Calculated properties

[DFT (r2SCAN)] Mg2Y in I4_1/amd, No. 141, Lu at the Y position, 1 of 8 replaced: substitution energy E_sub = 0.2 eV
[DFT (r2SCAN)] ZrNi2ZnAl4 in I4/mmm, No. 139: ρ × λ (worst axis) = 23.9 ×10⁻¹⁶ Ω m²
[HSE06+SOC] Sr4SbPO in I4mm: number density of carriers of each sign without doping at 900 K = 1.7e+15 cm⁻³
[DFT (r2SCAN)] LaTi2Al20 in Fd-3m, No. 227, (100)-oriented surface, 2 Al termination above LaAl4: WF = 4.0 eV
[DFT (r2SCAN)] Y5ZrN6 in C2/m, No. 12: D_calc = 6.09 g/cm^3, formation energy with respect to competing phases = -10 meV/atom, E_coh = 6.56 eV/atom, D(EF) = 0.13 per eV per atom
[r2SCAN+SOC] Sr2MgWN4 in Pmmn, No. 59, n-type carriers: 600 K Seebeck coefficient when doped to 1e+18 carriers per cubic centimeter = -628 uV/K, 600 K Seebeck coefficient when doped to 1e+19 carriers per cubic centimeter = -430 uV/K, 600 K Seebeck coefficient when doped to 1e+20 carriers per cubic centimeter = -234 uV/K, 600 K Seebeck coefficient when doped to 1e+21 carriers per cubic centimeter = -70 uV/K
[HSE06+SOC] TaCoSi in Pnma, No. 62: S (undoped, 300 K) = 10 uV/K, S (undoped, 600 K) = 5 uV/K, S (undoped, 900 K) = -1 uV/K
[DFT (r2SCAN)] Mg3ZrAu4 in P4/mmm, No. 123: N(EF) including spin-orbit coupling = 0.39 per eV per atom
[r2SCAN+U+rVV10] Sn2VO6 in P21/c: D_calc = 6.31 g/cm^3, formation energy with respect to competing phases = 16 meV/atom
[DFT (r2SCAN)] LuTiN2 in R-3m: compression modulus = 235 GPa
[DFT (PBEsol)] rock-salt MgSe in Fm-3m: total energy per atom referenced to the zinc-blende (B3) structure = -50.59 meV/atom
[r2SCAN with HSE06 band edges] crystalline Ti3WC4 on amorphous HfSiO4 with 4.5 O/nm² between them (remark: a learned potential made the glass; doubtful): φBp = 4.702 eV
[r2SCAN+rVV10] BaAgInBi2 in I-4m2, No. 119: mean Bader atomic volume of barium = 30.3 Å3, mean Bader atomic volume of silver = 24.1 Å3, mean Bader atomic volume of indium = 25.3 Å3, mean Bader atomic volume of bismuth = 38.4 Å3
[r2SCAN+rVV10 with HSE06 band edges] 1L-HfS2/1L-MoSi2N4 (remark: this method failed a lab check: barrier for holes): valence band offset ΔEv (positive if lower in HfS2) = 0.929 eV
[r2SCAN+U+rVV10 shifted to the HSE06 gap] Mn5CrO12 in C2/m, No. 12: calculated E_onset − Eg = 0.20 eV, E_onset (direct absorption, α = 10/μm) = 2.71 eV, coefficient of direct absorption for 589 nm light = 0.00 per μm, ideal solar cell efficiency for a 0.5 μm thick absorber with direct absorption only = 13.9 %
[HSE06+SOC] Ba2EuSb2 in P-3m1, No. 164: net magnetic moment μ = 1.4 Bohr magnetons per atom
[HISS] TaAs in I4_1md, No. 109, under uniaxial strain of +2% in the [100] direction, other dimensions fixed: ΔE vs. the undeformed cell = 7.030 meV/atom, σ (uniaxial, tension positive) = 6.567 GPa
[DFT (r2SCAN)] Sc3Zr2TaN6 in C2/m: real part ε1 of the complex permittivity for 633 nm light = -8.2, ε2 at 633 nm = 2.4
[DFT (r2SCAN)] La5ZnSn2 in I4/mcm, No. 140: La 5d orbital occupancy per atom = 2.3, DOS-weighted average of E − EF over occupied La 5d states = -1.41 eV, La 4f orbital occupancy per atom = 0.1, DOS-weighted average of E − EF over occupied La 4f states = -1.00 eV, Zn 3d orbital occupancy per atom = 9.9, DOS-weighted average of E − EF over occupied Zn 3d states = -6.85 eV
[DFT (r2SCAN)] LaYRuCu in F-43m: wavelength of the dip in R(λ) = 430 nm, R at the reflectance dip = 42 %
[hybrid DFT (HSE06)] CsWBr6 in R3m, No. 160: calculated Eg (direct) = 1.24 eV
[hybrid DFT (HSE06)] tetragonal SiS2 in I-42d, No. 122, vacant Si site (remark: further charges may be stable): (2+/0) level relative to the valence band maximum = 1.01 eV, (2+/0) level's depth below the conduction band minimum = 3.19 eV, (0/2-) level relative to the valence band maximum = 2.75 eV, (0/2-) level's depth below the conduction band minimum = 1.45 eV, (2-/4-) level relative to the valence band maximum = 3.88 eV, (2-/4-) level's depth below the conduction band minimum = 0.32 eV
[hybrid DFT (HSE06)] Fe4(P4O13)(PO4)(P2O7) in P-1: calculated band gap = 0.4 eV
[DFT (PBEsol)] CaSc2TiO6 in R3, No. 146: lowest q = 0 optical phonon frequency ν_opt (minus sign if imaginary) = 162.4 1/cm, average high-frequency dielectric constant = 4.915, directionally averaged long-wavelength refractive index = 2.217, extraordinary minus ordinary refractive index = -0.083
[MGGAC] AlPS3Se in P1, No. 1, Cl at the S position (site 2 of 3), 1 of 18 replaced: total magnetization of the cell = 1.012 μB, largest single-site spin moment (m_max) = 0.275 μB
[r2SCAN+rVV10] amorphous Si0.53Zn0.38B0.09O1.58 (remark: a learned potential made the glass): harmonic heat capacity at 100 K = 0.261 J/g·K, harmonic heat capacity at 150 K = 0.383 J/g·K, harmonic heat capacity at 200 K = 0.482 J/g·K, harmonic heat capacity at 250 K = 0.562 J/g·K, harmonic heat capacity at 300 K = 0.629 J/g·K, harmonic heat capacity at 400 K = 0.727 J/g·K
[DFT (r2SCAN)] Li2CeAlH8 in P-1, No. 2: site-projected magnetic moment of Ce = 0.91 μB
[r2SCAN+U] NiPtO4 in Cmmm, No. 65, 600 K: κL,a = 9.9 W/m·K, κL along b = 5.6 W/m·K, lattice part of the thermal conductivity along c = 30 W/m·K
[r2SCAN+rVV10] Rb2MnCr2Se6 in C2/m: valence-band effective DOS at 300 K = 8.8e+19 cm⁻³, spacing between the uppermost valence band and the next one of like spin = 0.00 eV, energy spacing ΔE between the α- and β-spin valence-band tops = 0.14 eV
[r2SCAN+rVV10] Nd2GeBr2 in P-3m1, No. 164: compression modulus = 28 GPa
[DFT (r2SCAN)] TlHCO2 in Pnna, No. 52: elastic shear modulus = 6.1 GPa, Young's modulus (Y) = 15.8 GPa, Poisson's ratio = 0.29, D_calc = 5.32 g/cm^3, bulk modulus B = 12.3 GPa, Ranganathan–Ostoja-Starzewski anisotropy index = 2.7
[DFT (r2SCAN)] clathrate-I Ba4Au3Si20: fraction of the positive contribution to thermal expansion canceled by modes with negative Grüneisen parameters at 300 K (r2SCAN) = 0.00 %, fully quasi-harmonic mean linear thermal expansivity at T = 300 K computed with r2SCAN = 9.3 ×10⁻⁶ K⁻¹